DFT results

r2SCAN+U gives Rb₃Ac₃PuO₈ (R-3m) an electric field gradient V_zz at Rb of -7.05 ×10²¹ V/m², a (V_xx − V_yy)/V_zz at the Rb site of 0.10, an abs(C_Q) for Rb of 22.8 MHz, a Rb NQR frequency ν_NQR (highest line) of 11.4 MHz, an electric field gradient V_zz at Ac of 56.5 ×10²¹ V/m² and a (V_xx − V_yy)/V_zz at the Ac site of 0.38.
DFT (LDA) predicts that SrTe (P63/mmc) (at 1.5 GPa) has a wavenumber of the lowest-lying optical phonon at the Brillouin zone centre (negative if imaginary) of 89.00 cm-1.
DFT-r2SCAN gives ScNbO₄ (Cmmm) a stiffness matrix element C11 of 490 GPa, a stiffness matrix element C12 of 27.8 GPa, a stiffness matrix element C13 of 151 GPa, a stiffness matrix element C22 of 327 GPa, a stiffness matrix element C23 of 124 GPa and a stiffness matrix element C33 of 469 GPa.
DFT-r2SCAN predicts that AlTa₂O₆ (P4₂/mnm) has an enthalpy of formation of -3.08 eV/atom.
DFT-r2SCAN gives ZrFe4Ni (F-43m) a L* (CIELAB colour) of 82, a redness (a*) of 1, a b* (CIELAB color) of 6 and a CIELAB chroma C* of 7.
r2SCAN with HSE06 band edges predicts that As on S's site in zinc-blende ZnS (F-43m) has a (0/-1) acceptor level above the valence band of 1.25 eV and a (0/-1) acceptor level below the conduction band of 2.12 eV.
DFT-HSE06 predicts that CaPdScO₄ (C2/c) has a calculated band-gap energy of 2.01 eV.
DFT-HSE06 predicts that an Ag antisite on the Cd site (Ag_Cd) in Ag₂CdO₄ (I4₁/a) has a (+1/0) donor level above the valence band of 0.61 eV, a (+1/0) donor level below the conduction band of 1.54 eV, a (0/-1) acceptor level above the valence band of 1.81 eV and a (0/-1) acceptor level below the conduction band of 0.34 eV.
DFT-HSE06 predicts that CdCN₂ (R-3m) (uniaxially strained by +1.5% along [11-20], zero transverse strain) has a calculated band-gap energy of 3.59 eV.
r2SCAN+rVV10 predicts that Be(NH₃)₂Cl₂ (P2₁/c) has an electron effective mass for density of states calculations of 0.46 m_e, a 300 K effective density of conduction-band states N_C of 7.8e+18 cm^-3, a ΔE to next CB of 1.08 eV, a hole effective mass m_h* of 7.0 m_e, a valence band DOS mass of 8.9 m_e and a 300 K effective density of valence-band states N_V of 6.7e+20 cm^-3.
DFT-r2SCAN gives YSc₄Hf (Amm2) a bulk modulus of 58 GPa.
DFT-r2SCAN predicts that Ti₅TaIr₂ (P-4m2) (remark: metallic, and in good metals electrons carry most of the heat) has a Pugh's ductility index (B/G) of 3.46, a longitudinal elastic wave velocity (v_l) of 5.00 km/s, a transverse sound velocity of 2.28 km/s, an average elastic wave velocity v_m of 2.57 km/s, a Debye temperature (Θ_D) of 305 K and a lower limit of lattice thermal conductivity of 0.84 W m-1 K-1.
DFT-r2SCAN predicts that NiAl8 (I4/mmm) has a mean Ni Bader volume of 17.8 Å³ and a mean Al Bader volume of 14.7 Å³.
DFT-r2SCAN predicts that TlPdF₆ (P-1) has a conduction-band effective mass of 2.10 m_e.
DFT-r2SCAN predicts that BaSc2S4 (Pnma) (at 300 K) has an a-axis lattice thermal conductivity of a single 100 nm grain of 1.7 W m-1 K-1, an intragranular κ_lat along the b axis (grain size 100 nm) of 4.0 W m-1 K-1 and a single-grain lattice thermal conductivity κ_l (c axis, 100 nm grain) of 1.5 W m-1 K-1.
r2SCAN+rVV10 gives C₁₄H₁₂O₃ (P-1) an electron mass 5° off the a-axis of 1.3 m_e and an electron effective mass at 8° from the normal to the ac plane of 12 m_e.